We ran r2SCAN+rVV10 on K2Ga4O7 (C2/c) and found that its volume of the unit cell is 782.6 Å³ and its number of atoms in the cell is 52.

We ran PBE on ordered Hf0.5Zr0.5O2 (Pban) and found that its volume of the unit cell (12 atoms) is 136.6 Å³.

We ran SevenNet-0 (machine-learned potential) on Cu5AuSn2 (Amm2) and found that its volume of the unit cell is 246.0 Å³ and its number of formula units Z is 2.

We ran mBEEF on TiRhAl5 (P4/mmm) and found that its volume of the unit cell is 110.5 Å³ and its number of atoms in the cell is 7.

We ran r2SCAN on BeZn4S4Se (R3m) and found that its volume of the unit cell (hexagonal axes) is 575.5 Å³ and its number of formula units Z is 3.

When Ni4PdPt3 (I4/mmm) is calculated with PET-OMat-S (machine-learned potential), the volume of the unit cell is 212.4 Å³, the number of formula units Z is 2 and the volume per atom is 13.28 Å³.

When Sr2InGaTe5 (Cmc2_1) is calculated with r2SCAN+rVV10, the volume of the unit cell (36 atoms) is 1176 Å³ and the volume per atom is 32.67 Å³.

When PbSn3Te2Se2 (Cmmm) is calculated with optB88-vdW, the volume of the unit cell (Z = 2) is 497.5 Å³.